monoclinic Al₅GaPAs₂Sb₃ [Pm] was studied in PET-OMat-S (machine-learned potential), where its unit-cell volume (Z = 1) equals 314.5 Å³. hexagonal Ni₂ZrSi [P6₃/mmc] was studied in r2SCAN+rVV10, where its unit-cell volume equals 109.0 Å³, its number of atoms in the cell equals 8 and its volume per atom equals 13.62 Å³. CoPd2PtGe8 [C2] was studied in DFT (PBEsol), where its unit-cell volume equals 391.9 Å³, its number of formula units Z equals 2 and its volume per atom equals 16.33 Å³. monoclinic Ta₃NbC₃ [Cm] was studied in PET-OMat-S (machine-learned potential), where its unit-cell volume (Z = 2) equals 175.1 Å³. monoclinic Rb₂Ti₆O₁₃ (rubidium hexatitanate) [C2/m] was studied in HSE06 hybrid DFT, where its unit-cell volume (Z = 2) equals 543.1 Å³. tetragonal W₂MoO₉ [P4/mmm] was studied in PET-OMAD-S (machine-learned potential), where its unit-cell volume (12 atoms) equals 164.8 Å³. Within HSE06 hybrid DFT, Ti5Co [Cmmm] is found to have a unit-cell volume (12 atoms) of 186.7 Å³ and a volume per atom of 15.56 Å³. hexagonal Nb₂PtAl₃ [P6₃/mmc] was studied in PET-OMat-S (machine-learned potential), where its unit-cell volume (Z = 2) equals 190.3 Å³. Within r2SCAN+U, triclinic Li₃MnV(P₂O₇)₂ [P1] is found to have a unit-cell volume (Z = 1) of 271.4 Å³. Within SevenNet-l3i5 (machine-learned potential), Zr2TiCo3Cu6 [Fmmm] is found to have a unit-cell volume of 642.1 Å³ and a number of atoms in the cell of 48. Within DFT-LDA, rock-salt zinc telluride [Fm3̄m] is found to have a unit-cell volume (8 atoms) of 178.5 Å³ and a volume per atom of 22.31 Å³. orthorhombic GaAl₅As₆ [Pmm2] was studied in GFN1-xTB (tight binding), where its unit-cell volume equals 264.7 Å³ and its number of formula units Z equals 1.